Simulation summary

| formula | space group | system | theory | remark | result |
|---|---|---|---|---|---|
| strontianite (SrCO3) | Pnma | La on Sr's site | HSE | - | transition level above valence band (+1/-1) 4.65 eV; transition level below conduction band (+1/-1) 1.79 eV |
| GePdS3 | C2/m | S_{Ge} | r2SCAN+rVV10 with HSE06 band edges | further charges may be stable | transition level above valence band (+1/0) 0.99 eV; transition level below conduction band (+1/0) 1.24 eV |
| chalcopyrite Sb2SiZn | - | V_{Si} | r2SCAN+rVV10 with HSE06 band edges | further charges may be stable | transition level above valence band (0/-3) 0.54 eV; transition level below conduction band (0/-3) 0.64 eV |
| Ag2Al2S3Te | C2 | Mg_{Al} | HSE | further charges may be stable | transition level above valence band (0/-1) 0.44 eV; transition level below conduction band (0/-1) 2.15 eV |
| AgInO8W2 | P2/c | W_{In} | DD-RSH-CAM | - | transition level above valence band (+3/+2) 2.06 eV; transition level below conduction band (+3/+2) 2.65 eV; transition level above valence band (+2/+1) 2.79 eV; transition level below conduction band (+2/+1) 1.92 eV; transition level above valence band (+1/0) 3.41 eV; transition level below conduction band (+1/0) 1.30 eV |
| Be2Si2As3P | C2 | Al on Si's site | HSE | - | transition level above valence band (0/-1) 0.05 eV; transition level below conduction band (0/-1) 1.56 eV |
| beta-N4Si3 | - | C_{N}–Al_{Si} | r²SCAN | - | transition level above valence band (+1/0) -0.28 eV; transition level above valence band (0/-1) 1.12 eV; transition level above valence band (-1/-2) 2.42 eV |
| α-quartz GeO2 | P3121 | O vacancy | r2SCAN with HSE06 band edges | further charges may be stable | transition level above valence band (+2/0) 2.47 eV; transition level below conduction band (+2/0) 3.00 eV |
| CdMgSe4Zn2 | I-42m | V_{Se} | DD-RSH-CAM | - | transition level above valence band (+2/0) 1.71 eV; transition level below conduction band (+2/0) 1.38 eV |
| HoAl3(BO3)4 | R32 | Si on B's site, site 9e at 0.44 0 0.5 | r2SCAN with HSE06 band edges | further charges may be stable; 4f levels left out | transition level above valence band (+1/-1) 5.38 eV; transition level below conduction band (+1/-1) 2.15 eV |
| M'-LuO4Ta | P2/c | Zr_{Lu} | HSE | - | transition level above valence band (+1/0) 5.15 eV; transition level below conduction band (+1/0) 0.61 eV; transition level above valence band (0/-1) 5.37 eV; transition level below conduction band (0/-1) 0.38 eV |
| celestine (O4SSr) | Pnma | Cl_{O}, Wyckoff position 4c at (0.2, 0.25, 0.54) | HSE | - | transition level above valence band (+1/-1) 3.73 eV; transition level below conduction band (+1/-1) 4.37 eV |
| CuKS | Pnma | P_{S} | r2SCAN+rVV10 with HSE06 band edges | - | transition level above valence band (0/-1) 1.67 eV; transition level below conduction band (0/-1) 1.27 eV |
| Zn2AlO2N | Cmc21 | Al on Zn's site | HSE | - | transition level above valence band (+1/0) 3.26 eV; transition level below conduction band (+1/0) 0.05 eV |
| spinel ZnIn2O4 | Fd-3m | Li on Zn's site | DD-RSH-CAM | further charges may be stable | transition level above valence band (0/-1) 1.45 eV; transition level below conduction band (0/-1) 2.73 eV |
| monoclinic O3SiZn pyroxene | - | Cr_{Zn}, 4e site (0, 0.77, 0.25) | r2SCAN with HSE06 band edges | - | transition level above valence band (+3/+2) 0.13 eV; transition level below conduction band (+3/+2) 5.41 eV; transition level above valence band (+2/+1) 1.12 eV; transition level below conduction band (+2/+1) 4.42 eV; transition level above valence band (+1/0) 3.37 eV; transition level below conduction band (+1/0) 2.18 eV |
| 4H-CSi | P63mc | F_{i}–Mg_{Si} | HSE | - | transition level above valence band (+1/0) 0.46 eV; transition level below conduction band (+1/0) 2.68 eV; transition level above valence band (0/-1) 1.09 eV; transition level below conduction band (0/-1) 2.05 eV; transition level above valence band (-1/-3) 2.31 eV; transition level below conduction band (-1/-3) 0.83 eV |
| Cd2MgS3 | Imm2 | N_{S}, 2b position, fractional coordinates 0, 0.5, 0.27 | r2SCAN with HSE06 band edges | further charges may be stable | transition level above valence band (+3/+2) 0.07 eV; transition level below conduction band (+3/+2) 2.70 eV; transition level above valence band (0/-1) 0.88 eV; transition level below conduction band (0/-1) 1.90 eV |
| ZrO2 glass | - | C_{O}, ⟨…⟩ over sites | HSE | this method failed its lab check; a learned potential made the glass | transition level above valence band (+2/+1) 3.09 eV; transition level below conduction band (+2/+1) 2.12 eV; transition level above valence band (+1/0) 3.18 eV; transition level below conduction band (+1/0) 2.02 eV; transition level above valence band (-1/-2) 2.97 eV; transition level below conduction band (-1/-2) 2.24 eV |
| C6H6NNaO3S | P21/c | F_{O}, 4e site (0.09, 0.24, 0.46) | r2SCAN+rVV10 with HSE06 band edges | - | transition level above valence band (0/-1) 2.72 eV; transition level below conduction band (0/-1) 1.41 eV |
| O24Ti7Zr5 | Pc | Nb_{Ti}, 2a (0.35, 0.08, 0.75) | r2SCAN with HSE06 band edges | - | transition level above valence band (+1/0) 4.11 eV; transition level below conduction band (+1/0) 0.73 eV |
| P5Y | P21/m | Si_{P}, Wyckoff 4f, x = 0.38, y = 0.59, z = 0.05 | HSE | - | transition level above valence band (0/-1) 0.20 eV; transition level below conduction band (0/-1) 0.51 eV |
| I2O6Pd | Pbca | F_{O}, Wyckoff position 8c at (0.24, 0.72, 0.29) | HSE | - | transition level above valence band (+1/0) 1.34 eV; transition level below conduction band (+1/0) 1.51 eV; transition level above valence band (0/-1) 1.56 eV; transition level below conduction band (0/-1) 1.29 eV |
| Cs2Te2 | Pbam | Se_{Te} | HSE | - | transition level above valence band (0/-1) 1.70 eV; transition level below conduction band (0/-1) 0.13 eV; transition level above valence band (-1/-2) 1.72 eV; transition level below conduction band (-1/-2) 0.11 eV |
| InVO4 | Cmcm | Ni on In's site | HSE | - | transition level above valence band (+1/0) 0.68 eV; transition level below conduction band (+1/0) 4.03 eV; transition level above valence band (0/-1) 1.32 eV; transition level below conduction band (0/-1) 3.40 eV |
| ordered Sc0.25Ga0.75N | Cm | Mg_{Sc} | DD-RSH-CAM | further charges may be stable | transition level above valence band (+3/0) 0.62 eV; transition level below conduction band (+3/0) 3.12 eV; transition level above valence band (0/-1) 0.98 eV; transition level below conduction band (0/-1) 2.77 eV |
| N8Si6Sr | Imm2 | V_{Si}, Wyckoff 4d, x = 0, y = 0.37, z = 0.49 | HSE | - | transition level above valence band (+1/-1) 1.09 eV; transition level below conduction band (+1/-1) 3.37 eV; transition level above valence band (-1/-2) 1.64 eV; transition level below conduction band (-1/-2) 2.81 eV; transition level above valence band (-2/-3) 2.88 eV; transition level below conduction band (-2/-3) 1.58 eV |
| anatase O2Ti | I41/amd | Se_{O} | r2SCAN with HSE06 band edges | further charges may be stable | transition level above valence band (+2/0) 2.41 eV; transition level below conduction band (+2/0) 1.23 eV |
| SrPTe3 | P21/c | P vacancy | r2SCAN+rVV10 with HSE06 band edges | - | transition level above valence band (+1/-1) 1.11 eV; transition level below conduction band (+1/-1) 0.74 eV |
| rock-salt BaO | Fm-3m | O_{i} | r2SCAN with HSE06 band edges | further charges may be stable | transition level above valence band (0/-2) 2.20 eV |
| wurtzite ZnO | P63mc | N on O's site next to S on O's site | PBE0 | N_O–S_O(+4) may not be converged; N_O–S_O can rearrange into a lower defect | transition level above valence band (+4/+3) 0.56 eV |
| Ba2OTe | P4/nmm | F on O's site | HSE | - | transition level above valence band (+1/0) 2.58 eV; transition level below conduction band (+1/0) 0.02 eV |